First-principles data

## Ti2AsTe2 (space group R-3m)
rev-vdW-DF2 results
magnetic moment per formula unit: 0.00 μB

## Co2NiCu (space group P-6m2)
LDA (VWN) results
remark: another spin order may be lower
net moment: 3.96 μB/formula unit

## Cr2O3F (space group Amm2)
r²SCAN results
remark: the magnetic order is undecided
magnetic moment: 5.00 μB per formula unit

## BaGaWO5 (space group C2/c)
r2SCAN+U results
magnetic moment per formula unit: 0.00 μB

## La2ScV (space group Pmm2)
PBE results
remark: another spin order may be lower
net moment: 2.2 μB/formula unit

## ReN2H (space group Pmn2_1)
r2SCAN+rVV10 results
total magnetic moment: 0.00 μB per formula unit

## Ta2Nb3 (space group Fmmm)
r²SCAN results
magnetic moment: 0.00 μB per formula unit

## ZrMnCo3Cu (space group R3m)
AM05 results
remark: another spin order may be lower
total magnetic moment: 4.61 μB per formula unit

## HgCrO4 (space group P2_1/c)
r2SCAN+U results
magnetic moment per formula unit: 0.00 μB

## Sr17CaCu18P18 (space group P-3m1)
HSE06 results
total spin moment: 0.00 μB per formula unit

## Zr2Os3Zn (space group P6_3/mmc)
r²SCAN results
total spin moment: 1.5 μB/formula unit

## chalcostibite CuSbS2
HSE06 results
magnetic moment: 0.00 μB/formula unit